Calculated properties

At the MACE-MPA-0 (machine-learned potential) level, Li2TlAsI6 (#148) shows a shear modulus (Hill average) of 5.89 GPa, a Young's modulus (Hill average) of 14.88 GPa, an elastic constant C11 of 25.15 GPa, an elastic constant C12 of 7.78 GPa, an elastic constant C13 of 5.25 GPa and an elastic constant C33 of 13.05 GPa.
According to MACE-MPA-0 (machine-learned potential), GaBAl3O8 (#8) has a shear modulus (Hill average) of 56.60 GPa, a Young's modulus (Hill average) of 145.1 GPa, a Poisson's ratio (Hill average) of 0.282, a longitudinal speed of sound in a polycrystal of 7.096 km/s, a transverse speed of sound in a polycrystal of 3.912 km/s and an elastic Debye temperature of 602.5 K.
According to PET-OMat-S (machine-learned potential), FeCu4Ni4 (#139) has a shear modulus (Hill average) of 70.09 GPa, a Young's modulus (Hill average) of 185.2 GPa, an elastic constant C11 of 291.1 GPa, an elastic constant C12 of 84.03 GPa, an elastic constant C13 of 145.1 GPa and an elastic constant C33 of 224.6 GPa.
According to MACE-MPA-0 (machine-learned potential), ordered Ba0.5Sr0.5Ga3Al (#31) (2 + 2 superlattice) has a shear modulus (Hill average) of 24.33 GPa, a Young's modulus (Hill average) of 62.06 GPa, a Poisson's ratio (Hill average) of 0.276, a longitudinal speed of sound in a polycrystal of 3.925 km/s, a transverse speed of sound in a polycrystal of 2.185 km/s and an elastic Debye temperature of 255.8 K.
According to MACE-MPA-0+D3(BJ) (machine-learned potential), Sn2ZrS4Se2 (#156) has a shear modulus (Hill average) of 22.84 GPa, a Young's modulus (Hill average) of 56.98 GPa, an elastic constant C11 of 124.4 GPa, an elastic constant C12 of 36.98 GPa, an elastic constant C13 of 9.65 GPa and an elastic constant C33 of 39.49 GPa.
According to PBEsol, ordered Hg0.2Zn0.8S0.8Se0.2 (#160) has a shear modulus (Hill average) of 27.70 GPa, a Young's modulus (Hill average) of 73.43 GPa, an elastic constant C11 of 105.9 GPa, an elastic constant C12 of 51.78 GPa and an elastic constant C13 of 45.01 GPa.
At the PET-OMAD-S (machine-learned potential) level, Ta8Ru (I4/mmm) shows a shear modulus (Hill average) of 55.36 GPa, a Young's modulus (Hill average) of 151.7 GPa, an elastic constant C11 of 266.0 GPa, an elastic constant C12 of 157.5 GPa, an elastic constant C13 of 157.3 GPa and an elastic constant C33 of 271.7 GPa.
At the PET-OMat-S (machine-learned potential) level, Ti4MoRh3 (#123) shows a shear modulus (Hill average) of 32.93 GPa, a Young's modulus (Hill average) of 93.02 GPa, an elastic constant C11 of 204.3 GPa, an elastic constant C12 of 196.7 GPa, an elastic constant C13 of 122.0 GPa and an elastic constant C33 of 307.5 GPa.